At the HSE level, ZnBeSi2N4 (Pc) shows a unit-cell volume (Z = 2) of 148.5 Å³.